Computed values

## Cs4HSeCl (I4mm)
r2SCAN+rVV10 shifted to the HSE06 gap results
long-wavelength refractive index: 1.81
high-frequency dielectric constant: 3.28
optical constant n at 589 nm: 1.88
optical birefringence (λ → ∞): 0.003
Δn(589 nm): 0.009
Abbe no.: 14

## CrY6Ge2S14 (P1)
r2SCAN shifted to the HSE06 gap results
long-wavelength refractive index: 2.54
high-frequency dielectric constant: 6.47
optical constant n at 589 nm: 2.78
optical birefringence (λ → ∞): 0.053
Δn(589 nm): 0.195
threshold energy for direct absorption of 1 per micrometer: 1.74 eV

## RaAlBO3F2 (P-62c)
r2SCAN shifted to the HSE06 gap results
long-wavelength refractive index: 1.62
high-frequency dielectric constant: 2.64
optical constant n at 589 nm: 1.63
optical birefringence (λ → ∞): 0.033
Δn(589 nm): 0.034
Abbe no.: 85

## C18H15N5O (P-1)
r2SCAN+rVV10 shifted to the HSE06 gap results
long-wavelength refractive index: 1.89
high-frequency dielectric constant: 3.58
optical constant n at 589 nm: 2.00
optical birefringence (λ → ∞): 0.524
Δn(589 nm): 0.654
Abbe no.: 9.6

## CuAsS2 (Pnma)
r2SCAN+rVV10 shifted to the HSE06 gap results
long-wavelength refractive index: 3.38
high-frequency dielectric constant: 11.4
optical constant n at 589 nm: 3.82
optical birefringence (λ → ∞): 0.229
Δn(589 nm): 0.400
threshold energy for direct absorption of 1 per micrometer: 1.20 eV

## K2Cm2Ti3O10 (I4/mmm)
r2SCAN shifted to the HSE06 gap results
long-wavelength refractive index: 2.14
high-frequency dielectric constant: 4.56
optical constant n at 589 nm: 2.20
optical birefringence (λ → ∞): 0.045
Δn(589 nm): 0.042
Abbe no.: 26

## TiLi3F8 (Cmcm)
r2SCAN shifted to the HSE06 gap results
long-wavelength refractive index: 1.53
high-frequency dielectric constant: 2.33
optical constant n at 589 nm: 1.55
optical birefringence (λ → ∞): 0.156
Δn(589 nm): 0.186
Abbe no.: 28

## Ga8SbAs7 (F-43m)
r2SCAN shifted to the HSE06 gap results
long-wavelength refractive index: 3.37
high-frequency dielectric constant: 11.3
optical constant n at 589 nm: 3.87
threshold energy for direct absorption of 1 per micrometer: 0.98 eV
theoretical offset of the absorption onset above the band gap: 0.06 eV
threshold energy for direct absorption of 10 per micrometer: 2.43 eV